Within r²SCAN with HSE06 band edges, the Al_{Ti} defect in CaHfTi2O7 (space group #2) (Wyckoff 2i, at 0.37 0.13 0.75 in direct coordinates) is found to have a zero phonon line (electron capture at charge 0) of 3.75 eV, a relaxation energy (electron capture at charge 0) of 1.20 eV, a mean phonon energy (electron capture at charge 0) of 56 meV, a lower bound on the Huang Rhys factor (electron capture at charge 0) of 21.4 and an emission peak if radiative (electron capture at charge 0) of 2.55 eV.

The V_{Ga} defect in ordered GaSb0.75As0.25 (space group #215) was studied in r²SCAN+rVV10 with HSE06 band edges (remark: further charges may be stable), where its zero phonon line (electron capture at charge -1) equals 0.26 eV, its relaxation energy (electron capture at charge -1) equals 0.17 eV, its mean phonon energy (electron capture at charge -1) equals 15 meV, its lower bound on the Huang Rhys factor (electron capture at charge -1) equals 11.0 and its classical barrier to nonradiative capture (electron capture at charge -1) equals 0.01 eV.